Computed values

HSE06 gives an O substitutional on C adjacent to a P substitutional on C in 4H-SiC a metastable triple donor level (+3/+2) above E_v of 1.42 eV, a metastable triple donor level (+3/+2) below E_c of 1.72 eV, a metastable double donor level (+2/+1) above E_v of 1.09 eV and a metastable double donor level (+2/+1) below E_c of 2.05 eV.

r²SCAN predicts that C on As's site next to O on As's site in zinc-blende AlAs (space group F-43m) has a metastable acceptor level (0/−1) above E_v of 1.65 eV and a metastable double acceptor level (−1/−2) above E_v of 1.57 eV.

HSE06 gives Ga on the Zn site adjacent to a Zn-site vacancy in indium gallium zinc oxide InGaZnO4 (space group P2/m) (ordered alloy structure) (remark: the host may rearrange around Ga_Zn–v_Zn(+2); a lower state of Ga_Zn–v_Zn(+2) may be missing) a metastable double donor level (+2/+1) above E_v of 1.02 eV and a metastable double donor level (+2/+1) below E_c of 1.96 eV.

r²SCAN gives an Al substitutional on Si adjacent to H at an interstitial site in low quartz (SiO2) (remark: Al_Si–H_i(-2) is lower with its parts further apart) a metastable double acceptor level (−1/−2) above E_v of 5.00 eV.

HSE06 predicts that a P substitutional on Si adjacent to an O-site vacancy in zircon (ZrSiO4) has a metastable triple acceptor level (−2/−3) above E_v of 5.65 eV and a metastable triple acceptor level (−2/−3) below E_c of 0.80 eV.

r²SCAN predicts that a Li substitutional on Be adjacent to an O-site vacancy in wurtzite BeO (remark: Li_Be–v_O(-3) is lower with its parts further apart) has a metastable triple acceptor level (−2/−3) above E_v of 8.17 eV.

r²SCAN gives Mg on Al's site next to interstitial H in α-Al2O3 (space group R-3c) a metastable acceptor level (0/−1) above E_v of 5.74 eV and a metastable double acceptor level (−1/−2) above E_v of 4.62 eV.

HSE06 predicts that Ca on Hf's site next to a vacancy of O in monoclinic HfO2 (space group P21/c) (remark: the host may rearrange around Ca_Hf–v_O(+2); a lower state of Ca_Hf–v_O(+2) may be missing) has a metastable double donor level (+2/+1) above E_v of 1.08 eV and a metastable double donor level (+2/+1) below E_c of 4.61 eV.